Simulation summary

BaCaMgZn (F-43m) by DFT-r2SCAN → interband imaginary permittivity ε″ at 0.5 eV 84, interband imaginary permittivity ε″ at 0.75 eV 29, interband imaginary permittivity ε″ at 1 eV 21, interband imaginary permittivity ε″ at 1.25 eV 16, interband imaginary permittivity ε″ at 1.5 eV 15, interband imaginary permittivity ε″ at 2 eV 12
Ca2Ag4In3 (#164) by DFT-r2SCAN → interband imaginary permittivity ε″ at 3 eV 7.3, interband imaginary permittivity ε″ at 5 eV 4.2
CaYGa (#63) by DFT-r2SCAN → interband imaginary permittivity ε″ at 0.5 eV 45, interband imaginary permittivity ε″ at 0.75 eV 35, interband imaginary permittivity ε″ at 1 eV 28, interband imaginary permittivity ε″ at 1.25 eV 18, interband imaginary permittivity ε″ at 1.5 eV 12, interband imaginary permittivity ε″ at 2 eV 12
Ca4GeAs (#123) by DFT-r2SCAN → interband imaginary permittivity ε″ at 0.5 eV 0.40, interband imaginary permittivity ε″ at 0.75 eV 0.14, interband imaginary permittivity ε″ at 1 eV 0.11, interband imaginary permittivity ε″ at 1.25 eV 0.09, interband imaginary permittivity ε″ at 1.5 eV 1.7, interband imaginary permittivity ε″ at 2 eV 4.2
TaNb2Au (#65) by DFT-r2SCAN → interband imaginary permittivity ε″ at 3 eV 16, interband imaginary permittivity ε″ at 5 eV 13
Mg2AgZn16 (#160) by DFT-r2SCAN → interband imaginary permittivity ε″ at 3 eV 11, interband imaginary permittivity ε″ at 5 eV 2.2
ZrFe4Zn (#216) by DFT-r2SCAN → interband imaginary permittivity ε″ at 0.5 eV 72, interband imaginary permittivity ε″ at 0.75 eV 69, interband imaginary permittivity ε″ at 1 eV 51, interband imaginary permittivity ε″ at 1.25 eV 37, interband imaginary permittivity ε″ at 1.5 eV 30, interband imaginary permittivity ε″ at 2 eV 21
Sr2NiAgN (#123) by DFT-r2SCAN → interband imaginary permittivity ε″ at 0.5 eV 26, interband imaginary permittivity ε″ at 0.75 eV 14, interband imaginary permittivity ε″ at 1 eV 11, interband imaginary permittivity ε″ at 1.25 eV 11, interband imaginary permittivity ε″ at 1.5 eV 11, interband imaginary permittivity ε″ at 2 eV 9.7
ScTaNi4Al2 (P4/mmm) by DFT-r2SCAN → interband imaginary permittivity ε″ at 3 eV 13, interband imaginary permittivity ε″ at 5 eV 12
NdMg2 (#227) by DFT-r2SCAN → interband imaginary permittivity ε″ at 0.5 eV 97, interband imaginary permittivity ε″ at 0.75 eV 52, interband imaginary permittivity ε″ at 1 eV 44, interband imaginary permittivity ε″ at 1.25 eV 31, interband imaginary permittivity ε″ at 1.5 eV 18, interband imaginary permittivity ε″ at 2 eV 11
Sc3Ta2WC6 (#12) by DFT-r2SCAN → interband imaginary permittivity ε″ at 0.5 eV 17, interband imaginary permittivity ε″ at 0.75 eV 13, interband imaginary permittivity ε″ at 1 eV 11, interband imaginary permittivity ε″ at 1.25 eV 12, interband imaginary permittivity ε″ at 1.5 eV 16, interband imaginary permittivity ε″ at 2 eV 17
TiNbAl2 (P4/mmm) by DFT-r2SCAN → interband imaginary permittivity ε″ at 3 eV 15, interband imaginary permittivity ε″ at 5 eV 7.8
Ba2Ir2Ge2B (#12) by DFT-r2SCAN → interband imaginary permittivity ε″ at 0.5 eV 6.8, interband imaginary permittivity ε″ at 0.75 eV 12, interband imaginary permittivity ε″ at 1 eV 17, interband imaginary permittivity ε″ at 1.25 eV 17, interband imaginary permittivity ε″ at 1.5 eV 13, interband imaginary permittivity ε″ at 2 eV 10
Ba2MgZn4In3 (#115) by DFT-r2SCAN → interband imaginary permittivity ε″ at 3 eV 12, interband imaginary permittivity ε″ at 5 eV 4.1
MnFeAl2 (#139) by DFT-r2SCAN → interband imaginary permittivity ε″ at 3 eV 16, interband imaginary permittivity ε″ at 5 eV 12
Co2NiGe (#123) by DFT-r2SCAN → interband imaginary permittivity ε″ at 0.5 eV 38, interband imaginary permittivity ε″ at 0.75 eV 45, interband imaginary permittivity ε″ at 1 eV 41, interband imaginary permittivity ε″ at 1.25 eV 46, interband imaginary permittivity ε″ at 1.5 eV 35, interband imaginary permittivity ε″ at 2 eV 35